First-principles data

With r2SCAN+rVV10, we obtain for Rb2NaLiSe2 (Ibam) a unit cell volume of 676.6 Å³ and a number of atoms in the cell of 24. With HSE06 hybrid DFT, we obtain for BaNiGe2 (P2_1/m) a unit-cell volume of 172.6 Å³ and a number of formula units Z of 2. With r2SCAN+rVV10, we obtain for Ba4Al4SnSi3 (P-6m2) a volume of the unit cell of 344.6 Å³ and a number of formula units Z of 1. With r2SCAN+SOC, we obtain for Nb4V2Mo3 (P-3m1) a cell volume V (Z = 1) of 144.9 Å³ and a volume per atom of 16.11 Å³. Calculations on CsAuAgCl3 (Ama2) with DFT (PBE) yield a volume of the unit cell (24 atoms) of 839.2 Å³. Calculations on Sr2CdZnO2Te2 (P3m1) with LAK yield a unit cell volume (8 atoms) of 206.4 Å³. Calculations on Rb2RuAs2 (Fd-3m) with r2SCAN meta-GGA yield a volume of the conventional unit cell (Z = 8) of 1242 Å³. With r2SCAN meta-GGA, we obtain for quadruple perovskite SrCu3Fe4O12 (Im-3) a unit cell volume (40 atoms) of 386.0 Å³. Calculations on alpha-LiAlO2 with rigid-ion Morse (force field) yield a unit cell volume (hexagonal axes, Z = 3) of 95.34 Å³. With r2SCAN meta-GGA, we obtain for Sr2P (Fd-3m) a cell volume V of 2024 Å³ and a number of atoms in the cell of 48. With MS2, we obtain for marcasite-type RuAs2 (Pnnm) a cell volume of 99.16 Å³ and a number of formula units Z of 2. With HSE06 hybrid DFT, we obtain for CuAuSn (I4/mmm) a volume of the unit cell of 219.1 Å³ and a number of atoms in the cell of 12.